Calculated properties

BP (space group Fm-3m) was studied in TPSS (remark: doubtful: it includes the strain energy of another functional's geometry), where its ΔE relative to the ZB phase equals 1104 meV atom⁻¹.

15R-SiC was studied in DFT (LDA) (remark: doubtful: it includes the strain energy of another functional's geometry), where its ΔE relative to the ZB phase equals -1.07 meV atom⁻¹.